First-principles data

| formula | symmetry | functional | remark | E$_{form}$ [eV/atom] |
|---|---|---|---|---|
| Ti-Mo-Ru-Co compound TiMoRu$_3$Co$_3$ | P4mm | HSE06 | doubtful: it includes the strain energy of another functional's geometry | 0.16 |
| LiCuInAlTe$_4$ | I$\bar{4}$ | vdW-DF2 | - | -0.57 |